crystal; space group; theory; ε_1 at 633 nm; Im(ε) at 633 nm
tetragonal CaNb2Rh3; P4/mmm; DFT-r2SCAN; 2.6; 19
tetragonal CaYS2; P4/mmm; DFT-r2SCAN; -1.6; 1.2
cubic Nb3Ni2Si; Fd-3m; DFT-r2SCAN; 0.35; 23
hexagonal TiIr3B4; P63/m; DFT-r2SCAN; 12; 24